Computed values

PET-OMATPES (a learned potential that was trained on r²SCAN), at its own relaxed structure and not DFT's run on C15 ScAl2 finished: mean atomic volume = 18.0 A^3/atom
SevenNet-l3i5 (machine-learned potential) run on RuIr (P3m1) finished: mean atomic volume = 14.2 A^3/atom
r²SCAN+D3(BJ) run on Zr2C (P-31m) finished: mean atomic volume = 16.8 A^3/atom
DFT-PBEsol run on Zr2Ti2Ru (R-3m) finished: mean atomic volume = 17.9 A^3/atom
DFT-HSE06 run on Zr2NbCo2 (Immm), +3.6% biaxial strain in the (001) plane finished: mean atomic volume = 17.3 A^3/atom
WC run on SnGeSeTe (P4mm), at a pressure of 3 GPa finished: mean atomic volume = 26.1 A^3/atom
DFT-r2SCAN run on Ra2HfSnO6 (Fm-3m) finished: mean atomic volume = 14.8 A^3/atom
WC run on Zn2SnTe4 (I-4) finished: mean atomic volume = 30.6 A^3/atom